First-principles data

formula & symmetry & system & theory & remark & result \\
\hline
TaRu$_{2}$Sb (tantalum ruthenium antimonide) & P4/mmm & - & DFT (PBEsol) & - & wavenumber of the lowest-lying optical phonon at the Brillouin zone centre (negative if imaginary) -68.80 cm^-1 \\
intermetallic BaAu$_{2}$SnBi & P2$_{1}$/m & - & r2SCAN+rVV10 & - & N(E$_{F}$) 0.34 per eV per atom \\
intermetallic Mg$_{4}$In$_{4}$Ga & Cm & - & r2SCAN meta-GGA & - & ρ 5.122 g cm⁻³; average nearest-neighbour interatomic distance 3.033 angstrom; a-axis lattice constant 13.69 angstrom; lattice parameter b 4.322 angstrom; unit-cell parameter c 9.309 angstrom; β angle of the conventional unit cell 132.5 deg \\
Sr2Pd6InGe & C2/m & - & r2SCAN meta-GGA & - & abs(C$_{Q}$) for In 470 MHz; highest In NQR frequency 78.4 MHz; principal EFG component V$_{zz}$ at the Ge site -12.9 ×10²¹ V/m²; (V$_{xx}$ − V$_{yy}$)/V$_{zz}$ at the Ge site 0.02; abs(C$_{Q}$) for Ge 61.1 MHz; highest Ge NQR frequency 10.2 MHz \\
Cr$_{6}$RuSi (chromium ruthenium silicide) & Pm$\bar{3}$ & - & r2SCAN meta-GGA & - & interband imaginary permittivity ε″ at 3 eV 26; interband imaginary permittivity ε″ at 5 eV 11 \\
FrLiPbS$_{2}$ (francium lithium lead sulfide) & C2/m & - & r2SCAN+rVV10 & - & atomic volume 31.2 Å³ per atom \\
NaAg$_{2}$PO$_{4}$ & I$\bar{4}$2m & - & r2SCAN meta-GGA & - & principal EFG component V$_{zz}$ at the P site -0.24 ×10²¹ V/m²; (V$_{xx}$ − V$_{yy}$)/V$_{zz}$ at the P site 0.00; principal EFG component V$_{zz}$ at the O site 8.04 ×10²¹ V/m²; (V$_{xx}$ − V$_{yy}$)/V$_{zz}$ at the O site 0.65; abs(C$_{Q}$) for O 4.98 MHz; highest O NQR frequency 1.40 MHz \\
CsLiSe & P-6m2 & - & DFT-LDA & - & electron band mass 0.28 m_e \\
InCu2Sn4 & R-3m & +1% biaxial strain in the (11-20) plane & r2SCAN meta-GGA & - & computed energy band gap 0.00 eV \\
intermetallic Ca$_{2}$Pd$_{4}$Zn$_{5}$ & Fmmm & - & r2SCAN meta-GGA & - & principal EFG component V$_{zz}$ at the Ca site 4.47 ×10²¹ V/m²; (V$_{xx}$ − V$_{yy}$)/V$_{zz}$ at the Ca site 0.03; abs(C$_{Q}$) for Ca 4.41 MHz; highest Ca NQR frequency 0.945 MHz; principal EFG component V$_{zz}$ at the Pd site 1.51 ×10²¹ V/m²; (V$_{xx}$ − V$_{yy}$)/V$_{zz}$ at the Pd site 0.80 \\
Sr$_{2}$Pd$_{6}$GeBi & C2/m & - & r2SCAN meta-GGA & - & Bi 6s orbital occupancy per atom 1.7; normalized first moment of the occupied Bi 6s projected density of states about E$_{F}$ -11.63 eV; Bi 6p orbital occupancy per atom 3.7; normalized first moment of the occupied Bi 6p projected density of states about E$_{F}$ -3.09 eV \\
AgMgInSe$_{3}$ (silver magnesium indium selenide) & C222$_{1}$ & - & r2SCAN+rVV10 & - & formation energy from the elements -0.81 eV atom⁻¹ \\
TlFe$_{2}$Cl$_{8}$ (thallium iron chloride) & C2/m & - & r2SCAN+U+rVV10 & - & Tl 6s orbital occupancy per atom 1.5; occupied Tl 6s band center relative to the valence band maximum -4.41 eV; Tl 6p orbital occupancy per atom 1.1; Fe 3d orbital occupancy per atom 5.9; occupied Fe 3d band center relative to the valence band maximum -6.00 eV; Cl 3p orbital occupancy per atom 5.4 \\
BaTeS2 & Imm2 & holes & r2SCAN with spin–orbit coupling & The undoped crystal's own electrons and holes change the coefficient by 10 μV/K or more up to 10¹⁸ per cm³ at 900 K, and the second set's often at heavier doping and lower temperature too. Those values hang on the gap, and on giving electrons and holes the same relaxation time. r2SCAN usually makes a gap too narrow. HSE06 gives these bands a gap of 1.64 eV & maximum PF/τ at 600 K with a Seebeck coefficient of at least 100 μV/K in magnitude 11 ×10¹⁰ W/(m K² s) \\
intermetallic YSc & Pmma & - & r2SCAN meta-GGA & - & mean net atomic charge of Y from Bader analysis 0.52 e \\
ScZr2NiCu2Ga3 & Amm2 & - & r2SCAN meta-GGA & - & mean net atomic charge of Sc from Bader analysis 1.56 e; mean net atomic charge of Zr from Bader analysis 1.50 e; mean net atomic charge of Ni from Bader analysis -0.96 e; mean net atomic charge of Cu from Bader analysis -1.24 e; mean net atomic charge of Ga from Bader analysis -0.38 e \\